{"compound": "alpha-TiPd", "method": "PET-OMat-S (machine-learned potential)", "volume of the conventional unit cell (4 atoms) [Å³]": 62.79}
{"compound": "tetragonal CuHg₂GaS₄", "space_group": "I-4, #82", "method": "r²SCAN", "volume of the conventional unit cell [Å³]": 351.7, "number of formula units Z": 2}
{"compound": "rhombohedral Ca₂Mn₃Sb₂O₁₂", "space_group": "R-3, #148", "method": "r²SCAN", "volume of the conventional unit cell (hexagonal axes, Z = 3) [Å³]": 660.1}
{"compound": "Ta3NbPd8", "space_group": "C2/m", "method": "PET-MAD-S 1.6 (machine-learned potential)", "volume of the conventional unit cell (24 atoms) [Å³]": 372.4, "volume per atom [Å³]": 15.52}
{"compound": "GaN", "method": "PBE", "volume of the conventional unit cell [Å³]": 47.06, "number of formula units Z": 2}
{"compound": "orthorhombic Hf₂Pt₃Cu₃", "space_group": "Pmmm, #47", "method": "PBEsol", "volume of the conventional unit cell [Å³]": 119.8, "number of atoms in the cell": 8}
{"compound": "trigonal Te", "space_group": "P3₂21, #154", "method": "PBE+D3", "volume of the conventional unit cell [Å³]": 100.1, "number of atoms in the cell": 3}
{"compound": "2H-WSe2", "space_group": "P63/mmc", "method": "GFN1-xTB (tight binding)", "volume of the conventional unit cell (Z = 2) [Å³]": 113.1, "volume per atom [Å³]": 18.85}
{"compound": "trigonal Sn₂GeSe₃", "space_group": "P3m1, #156", "method": "r²SCAN", "volume of the conventional unit cell [Å³]": 159.0, "number of formula units Z": 1}
{"compound": "B1 CrC", "method": "PBEsol", "volume of the conventional unit cell [Å³]": 65.95, "number of atoms in the cell": 8}
{"compound": "tetragonal V₆ReFe", "space_group": "I4/mmm, #139", "method": "r²SCAN", "volume of the conventional unit cell (16 atoms) [Å³]": 209.4}
{"compound": "tetragonal TaPdAl", "space_group": "I4mm, #107", "method": "r²SCAN", "volume of the conventional unit cell [Å³]": 92.52, "number of atoms in the cell": 6}
{"compound": "monoclinic Ba₂Mn(HPO₄)₂(H₂PO₄)₂", "space_group": "P2₁/c, #14", "method": "r²SCAN+U+rVV10", "volume of the conventional unit cell [Å³]": 645.0, "number of atoms in the cell": 58, "volume per atom [Å³]": 11.12}
{"compound": "Ba6BiB3S12", "space_group": "P21/c", "method": "B3LYP", "remark": "it relaxed far from the starting structure", "volume of the conventional unit cell [Å³]": 2453, "number of formula units Z": 4}
{"compound": "orthorhombic Ta₂WMoC₄", "space_group": "Pmm2, #25", "method": "TM", "volume of the conventional unit cell [Å³]": 86.85, "number of formula units Z": 1}
{"compound": "LaNi", "space_group": "P21/m", "method": "r²SCAN", "volume of the conventional unit cell [Å³]": 91.04, "number of formula units Z": 2}
{"compound": "trigonal NbSn₂S₂Se₄", "space_group": "P3m1, #156", "method": "r²SCAN+D3(BJ)", "volume of the conventional unit cell [Å³]": 214.3, "number of formula units Z": 1}
{"compound": "monoclinic ordered CuScS₁.₅Se₀.₅", "space_group": "C2, #5", "method": "PET-MAD-S 1.6 (machine-learned potential)", "volume of the conventional unit cell (16 atoms) [Å³]": 345.3}
{"compound": "MgCdSe2", "space_group": "Cm", "method": "PET-OMat-S+D3(BJ) (machine-learned potential)", "volume of the conventional unit cell [Å³]": 435.4, "number of atoms in the cell": 16}
{"compound": "hexagonal In₂SbBr", "space_group": "P-6m2, #187", "method": "rev-vdW-DF2", "volume of the conventional unit cell [Å³]": 272.3, "number of atoms in the cell": 8}
{"compound": "tetragonal Ta₂Co", "space_group": "I4/mcm, #140", "method": "PBEsol", "volume of the conventional unit cell [Å³]": 180.7, "number of atoms in the cell": 12}
{"compound": "MoIr5", "space_group": "Cmmm", "method": "PBEsol", "volume of the conventional unit cell [Å³]": 170.7, "number of formula units Z": 2}
{"compound": "monoclinic Co₂Ni₄Pt₃", "space_group": "C2/m, #12", "method": "r²SCAN", "volume of the conventional unit cell [Å³]": 225.9, "number of atoms in the cell": 18}
{"compound": "trigonal BiTeI", "space_group": "P3m1, #156", "method": "r²SCAN+rVV10", "volume of the conventional unit cell [Å³]": 115.9, "number of atoms in the cell": 3}
{"compound": "BiCuOS", "space_group": "P4/nmm", "method": "r²SCAN", "volume of the conventional unit cell [Å³]": 128.4, "number of formula units Z": 2}
{"compound": "CsNa2P11", "space_group": "R32", "method": "r²SCAN", "volume of the conventional unit cell (hexagonal axes) [Å³]": 1153, "number of formula units Z": 3, "volume per atom [Å³]": 27.45}
{"compound": "monoclinic Na₄Sr₂SiP₄", "space_group": "Cc, #9", "method": "r²SCAN", "volume of the conventional unit cell [Å³]": 1081, "number of formula units Z": 4, "volume per atom [Å³]": 24.56}
{"compound": "Ni2MnAl", "space_group": "Fm-3m", "method": "r²SCAN", "volume of the conventional unit cell (16 atoms) [Å³]": 191.7, "volume per atom [Å³]": 11.98}
{"compound": "orthorhombic ZnV₃O₇", "space_group": "Pnma, #62", "method": "r²SCAN+U", "volume of the conventional unit cell (44 atoms) [Å³]": 535.9}
{"compound": "tetragonal YCuZnGa₂", "space_group": "I-4m2, #119", "method": "r²SCAN", "volume of the conventional unit cell [Å³]": 173.7, "number of atoms in the cell": 10}
{"compound": "orthorhombic Ca₄BiSbO", "space_group": "Cmcm, #63", "method": "r²SCAN", "volume of the conventional unit cell (Z = 4) [Å³]": 731.7}
{"compound": "trigonal PbSi₄C₅", "space_group": "P3m1, #156", "method": "GFN1-xTB (tight binding)", "volume of the conventional unit cell [Å³]": 123.3, "number of formula units Z": 1}